At the r2SCAN level, HfPd7Ge2 in I4/mmm shows a quadrupole coupling size (Ge) of 3.14 MHz and a highest NQR line (Ge) of 0.523 MHz.

According to r2SCAN+rVV10, monoclinic TiS2Cl2 in C2/m has a quadrupole coupling size (Cl) of 16.8 MHz and a highest NQR line (Cl) of 9.59 MHz.

At the r2SCAN+rVV10 level, orthorhombic La3ZnO in Imma shows a quadrupole coupling size (O) of 0.335 MHz and a highest NQR line (O) of 0.097 MHz.

At the r2SCAN level, tetragonal Ca2Cu3ZnAs4 in P-4m2 shows a quadrupole coupling size (Zn) of 2.15 MHz and a highest NQR line (Zn) of 0.645 MHz.

At the r2SCAN level, Zr2Mo3Co in R-3m shows a quadrupole coupling size (Mo) of 2.78 MHz, a highest NQR line (Mo) of 0.780 MHz, a field gradient Vzz (Co) of -4.20 ×10²¹ V/m², a field gradient's asymmetry (Co) of 0.48, a quadrupole coupling size (Co) of 42.6 MHz and a highest NQR line (Co) of 8.91 MHz.

At the r2SCAN+U level, trigonal Sr3Mn2TiO9 in P-3m1 shows a quadrupole coupling size (Ti) of 0.269 MHz and a highest NQR line (Ti) of 0.058 MHz.

At the r2SCAN level, orthorhombic Y2Fe4RhB4 in Fmmm shows a quadrupole coupling size (B) of 0.856 MHz and a highest NQR line (B) of 0.435 MHz.

At the r2SCAN level, orthorhombic CsMgAlF6 in Imma shows a quadrupole coupling size (Mg) of 5.68 MHz, a highest NQR line (Mg) of 1.70 MHz, a field gradient Vzz (Al) of 1.52 ×10²¹ V/m², a field gradient's asymmetry (Al) of 0.04, a quadrupole coupling size (Al) of 5.40 MHz and a highest NQR line (Al) of 1.62 MHz.

At the r2SCAN+U+rVV10 level, orthorhombic Na4LiVI8 in Cmmm shows a quadrupole coupling size (Li) of 0.060 MHz, a highest NQR line (Li) of 0.031 MHz, a field gradient Vzz (V) of -8.26 ×10²¹ V/m², a field gradient's asymmetry (V) of 0.02, a quadrupole coupling size (V) of 10.4 MHz and a highest NQR line (V) of 2.23 MHz.

According to r2SCAN+U, NiMn2O4 in Fdd2 has a quadrupole coupling size (Mn) of 9.58 MHz and a highest NQR line (Mn) of 2.55 MHz.

According to r2SCAN, cubic Ti4Ru7Ge6 in Im-3m has a quadrupole coupling size (Ge) of 15.7 MHz and a highest NQR line (Ge) of 2.62 MHz.

At the r2SCAN level, SrTe2O6 in P312 shows a quadrupole coupling size (O) of 6.46 MHz and a highest NQR line (O) of 1.82 MHz.

According to r2SCAN, TaVRu in I4mm has a quadrupole coupling size (V) of 0.550 MHz, a highest NQR line (V) of 0.118 MHz, a field gradient Vzz (Ru) of -2.87 ×10²¹ V/m², a field gradient's asymmetry (Ru) of 0.00, a quadrupole coupling size (Ru) of 32.0 MHz and a highest NQR line (Ru) of 9.59 MHz.

At the r2SCAN level, rhombohedral Ti6VIn in R-3m shows a quadrupole coupling size (In) of 8.26 MHz and a highest NQR line (In) of 1.38 MHz.

According to r2SCAN+rVV10, hexagonal La2Tc2Cl in P63/mmc has a quadrupole coupling size (Tc) of 12.7 MHz, a highest NQR line (Tc) of 2.11 MHz, a field gradient Vzz (Cl) of -0.06 ×10²¹ V/m², a field gradient's asymmetry (Cl) of 0.00, a quadrupole coupling size (Cl) of 0.109 MHz and a highest NQR line (Cl) of 0.055 MHz.

At the r2SCAN level, tetragonal Ti2Pt2Cu2InAl in P-4m2 shows a quadrupole coupling size (In) of 40.0 MHz, a highest NQR line (In) of 6.66 MHz, a field gradient Vzz (Al) of 0.46 ×10²¹ V/m², a field gradient's asymmetry (Al) of 0.00, a quadrupole coupling size (Al) of 1.64 MHz and a highest NQR line (Al) of 0.493 MHz.